Calculated properties

PBEsol gives PbSi4O9 (C2) a VRH shear modulus G of 72.56 GPa, an aggregate Young's modulus Y (VRH) of 186.0 GPa, a VRH Poisson's ratio of 0.282, a longitudinal acoustic velocity (polycrystalline average) of 6.956 km s⁻¹ and a polycrystalline transverse sound velocity of 3.833 km s⁻¹.
PET-MAD-S 1.6 (machine-learned potential) predicts that ordered Zn0.5Cd0.5S0.5Te0.25Se0.25 (P4/mmm, No. 123) has a VRH shear modulus G of 33.13 GPa, an aggregate Young's modulus Y (VRH) of 86.32 GPa, a c11 of 109.8 GPa, a c12 of 47.35 GPa, a c13 of 51.03 GPa and a c33 of 144.4 GPa.
MACE-MPA-0 (machine-learned potential) gives SrNiAl2 (Cmcm, No. 63) a VRH shear modulus G of 37.67 GPa, an aggregate Young's modulus Y (VRH) of 92.14 GPa, a VRH Poisson's ratio of 0.223, a longitudinal acoustic velocity (polycrystalline average) of 5.151 km s⁻¹, a polycrystalline transverse sound velocity of 3.076 km s⁻¹ and a ΘD (elastic) of 368.1 K.
PBEsol gives FeSn4 (P4/mcc, No. 124) a VRH shear modulus G of 31.02 GPa, an aggregate Young's modulus Y (VRH) of 80.79 GPa, a c11 of 109.7 GPa, a c12 of 37.15 GPa, a c13 of 51.83 GPa and a c33 of 113.8 GPa.
PET-MAD-S 1.6 (machine-learned potential) gives Mo2GaC (R-3m, No. 166) a VRH shear modulus G of 40.88 GPa, an aggregate Young's modulus Y (VRH) of 113.2 GPa, a c11 of 253.6 GPa, a c12 of 97.49 GPa, a c13 of 145.7 GPa and a c33 of 191.2 GPa.
PET-OMat-S (machine-learned potential) predicts that Fe3GaC2 (P63/mmc, No. 194) has a VRH shear modulus G of 70.28 GPa, an aggregate Young's modulus Y (VRH) of 186.5 GPa, a c11 of 272.3 GPa, a c12 of 136.2 GPa, a c13 of 131.8 GPa and a c33 of 271.1 GPa.
PET-OMAD-S (machine-learned potential) predicts that Be2Si2BiSb3 (C2, No. 5) has a VRH shear modulus G of 33.44 GPa, an aggregate Young's modulus Y (VRH) of 83.48 GPa, a frequency of the highest optical mode at Γ in the computed cell of 501.0 1/cm, an enthalpy of mixing ΔH_mix from the I-42d end members BeSiSb2 and BeSiBi2 of 2.404 meV per atom, a VRH Poisson's ratio of 0.248 and a longitudinal acoustic velocity (polycrystalline average) of 4.282 km s⁻¹.
PBEsol predicts that Al5N2P3 (Imm2, No. 44) has a VRH shear modulus G of 60.75 GPa, an aggregate Young's modulus Y (VRH) of 155.1 GPa, a VRH Poisson's ratio of 0.276, a hardness (Vickers, empirical estimate) of 9.173 GPa, a longitudinal acoustic velocity (polycrystalline average) of 8.521 km s⁻¹ and a polycrystalline transverse sound velocity of 4.738 km s⁻¹.
PET-OMat-S (machine-learned potential) gives H4MnP3NS6 (R3) a VRH shear modulus G of 10.74 GPa, an aggregate Young's modulus Y (VRH) of 27.05 GPa, a c11 of 54.11 GPa, a c12 of 9.87 GPa, a c13 of 9.05 GPa and a c33 of 20.98 GPa.
PET-MAD-S 1.6 (machine-learned potential) predicts that Lu2C3N6 (C2/m, No. 12) has a VRH shear modulus G of 47.15 GPa, an aggregate Young's modulus Y (VRH) of 123.3 GPa, a VRH Poisson's ratio of 0.307, a longitudinal acoustic velocity (polycrystalline average) of 5.386 km s⁻¹, a polycrystalline transverse sound velocity of 2.840 km s⁻¹ and a ΘD (elastic) of 411.3 K.
PBEsol gives SnSi5 (P3m1, No. 156) a VRH shear modulus G of 45.94 GPa, an aggregate Young's modulus Y (VRH) of 115.4 GPa, a c11 of 141.1 GPa, a c12 of 51.00 GPa, a c13 of 40.24 GPa and a c33 of 165.6 GPa.
PET-OMat-S (machine-learned potential) gives Ba2Pd6GeAs (R-3m, No. 166) a VRH shear modulus G of 21.86 GPa, an aggregate Young's modulus Y (VRH) of 60.13 GPa, a c11 of 122.7 GPa, a c12 of 67.17 GPa, a c13 of 62.01 GPa and a c33 of 102.2 GPa.